Computed values

| Formula | Space group | System | Functional | Formation enthalpy [eV atom⁻¹] |
|---|---|---|---|---|
| CaTe2Br | C2 | - | r2SCAN+rVV10 | -1.23 |
| La2IrAu | Pbcm | - | r2SCAN | -0.89 |
| AgBrCl | I4/mmm | - | r2SCAN+rVV10 | -0.36 |
| LiHf2N3 | Cmcm | - | HSE06 | -1.53 |
| Na2LiFeF6 | Fm-3m | - | r2SCAN+U | -2.88 |
| MoVC2 | P-3m1 | - | PET-OMat-S (machine-learned potential) | -0.15 |
| CuAl2S4 | R3m | nanosheet, 1 layer | PBE+D3(BJ) | -0.76 |
| BaSnP | P4/nmm | - | optB86b-vdW | -0.80 |
| Rh2AlSi2 | P-3m1 | - | r2SCAN | -0.72 |
| HfTaCN | P3m1 | - | PBEsol | -1.17 |
| Zn4MnO2N3 | P1 | - | r2SCAN+rVV10 | -0.77 |
| TaVBr6 | P-31m | - | r2SCAN+rVV10 | -1.11 |